Simulation summary

[r2SCAN+rVV10] I4/mcm TiSb2(110) on C2/c NdNbO4(010) (remark: this method failed a lab check: work of separation): W_sep = 0.95 J/m^2
[hybrid DFT (HSE06)] TaIrCoAl (#160): magnetic moment per atom = 0.00 μB/atom
[DFT (r2SCAN)] Ag₆In (#12): atomic volume = 17.9 Å^3/atom
[DFT (r2SCAN)] PtPb₄/3C-SiC (001) Schottky junction: interfacial energy = 0.98 J/m^2
[DFT (r2SCAN)] Sc2Pd9In (P4/mmm): interband contribution to ε_2 at 3 eV = 12, interband contribution to ε_2 at 5 eV = 6.6
[hybrid DFT (HSE06)] β-silicon nitride, Hf replacing Si complexed with antisite Si on the N sublattice (remark: Hf_Si–Si_N(+3) may not be converged): total spin moment for q = +3 = 0 Bohr magnetons
[DFT (LDA)] LiHfRhGe (F-43m) (remark: doubtful): harmonic mean of the directional hole effective masses = 0.869 m₀
[DFT (LDA)] Nb₁₀FeRe (#139): average DOS within approximately ±0.4 eV of the Fermi level = 0.982 states/eV per atom, spin polarization P close to the Fermi level = 2.55 %, largest single-site spin moment (m_max) = 0.931 Bohr magnetons